Simulation summary

AgTi2C in #166 by r²SCAN (remark: metallic, and in good metals electrons carry most of the heat) => B/G 1.77, longitudinal acoustic velocity 6.04 km s⁻¹, transverse elastic wave velocity v_t 3.43 km s⁻¹, mean sound speed 3.81 km s⁻¹, Debye characteristic temperature 469 K, lower limit of lattice thermal conductivity 1.2 W/(m K)
V2Si2O7 in #227 by r2SCAN+U => ΔE_hull 75 meV per atom, density ρ 4.72 g/cm3
Bi2AgTeS3 in #166 by r2SCAN+rVV10 => DOS(E_F) 0.36 per eV per atom
Fe6BP2 in #189, spins ferromagnetic by r²SCAN => net spin moment 1.4 μB per atom
MoW2Se6 in #187, -0.75% biaxial strain in the (0001) plane by GW (G0W0 from HSE06) => theoretical lowest direct band-gap energy E_dir 2.164 eV
DyLiSe2 in #166 by r²SCAN => B/G 1.64, longitudinal acoustic velocity 3.71 km s⁻¹, transverse elastic wave velocity v_t 2.15 km s⁻¹, mean sound speed 2.39 km s⁻¹, Debye characteristic temperature 250 K, lower limit of lattice thermal conductivity 0.55 W/(m K)
NiPS in #29 by r²SCAN => net spin moment 0.0 μB per atom
Sn2MgLa2 in #127 by r²SCAN => n(La 5d) per atom summed over filled states 2.3, centroid of the occupied La 5d PDOS (E_F = 0) -1.68 eV, n(La 4f) per atom summed over filled states 0.1, centroid of the occupied La 4f PDOS (E_F = 0) -1.28 eV, n(Sn 5s) per atom summed over filled states 1.4, centroid of the occupied Sn 5s PDOS (E_F = 0) -7.31 eV